First-principles data

r2SCAN+U predicts that the (101) surface of TiKCs2F6 (Immm) (terminated by a half-occupied layer of K over Cs) (remark: The ionisation energy lies outside the usual range, so it may be wrong) has a mean tensile surface stress (τ_11 + τ_22)/2 of 0.3 N/m. r2SCAN gives the (11-1) surface of Ir3NiO6 (P2/m) (terminated by O over 2 O) a mean tensile surface stress (τ_11 + τ_22)/2 of 1.8 N/m. r2SCAN gives the (110) surface of CrRh3 (Pm-3m) (ending in half a plane of Rh over CrRh) a mean tensile surface stress (τ_11 + τ_22)/2 of 1.7 N/m. r2SCAN predicts that the (001) surface of mullite-type Ga4Bi2O9 (terminated by a half-occupied layer of Bi2O2 over 2 O) has a mean tensile surface stress (τ_11 + τ_22)/2 of 0.2 N/m. r2SCAN+rVV10 gives the (001) surface of ZnSnBi2 (I-42d) (ending in half a plane of Bi over ZnSn) a mean tensile surface stress (τ_11 + τ_22)/2 of 0.6 N/m. r2SCAN predicts that the (10-1) surface of Cr2Ag2O7 (P-1) (terminated by O over O and CrO) has a mean tensile surface stress (τ_11 + τ_22)/2 of 0.7 N/m. r2SCAN+rVV10 predicts that the (101) surface of Ba4RbSb3O (I4/mcm) (terminated by a half-occupied layer of RbBa2 over Sb) has a mean tensile surface stress (τ_11 + τ_22)/2 of 0.4 N/m. r2SCAN gives the (100) surface of ScZrIn2 (P4/mmm) (ending in half a plane of In over ScZr) a mean tensile surface stress (τ_11 + τ_22)/2 of 0.7 N/m. r2SCAN predicts that the (001) surface of Pd5Ge (C2/m) (terminated by a half-occupied layer of Pd over Pd and Pd) has a mean tensile surface stress (τ_11 + τ_22)/2 of 1.6 N/m. r2SCAN predicts that the (001) surface of scheelite-type VYO4 (terminated by 2 O over YV) has a mean tensile surface stress (τ_11 + τ_22)/2 of 1.8 N/m. r2SCAN gives the (001) surface of BeS (P42/mnm) (ending in BeS over BeS) a mean tensile surface stress (τ_11 + τ_22)/2 of 0.0 N/m. r2SCAN gives the (010) surface of D011 Al3Ni (terminated by Al over NiAl) a mean tensile surface stress (τ_11 + τ_22)/2 of 1.1 N/m.